compound & space group & system & theory & site-averaged size of the atomic-sphere spin moment on chromium [Bohr magnetons] & site-averaged size of the atomic-sphere spin moment on tellurium [Bohr magnetons] \\
\hline
Cr$_{0.5}$Bi$_{1.5}$Te$_3$ & No. 166 & randomly substituted solid solution & r2SCAN+rVV10 & 3.27 & 0.07 \\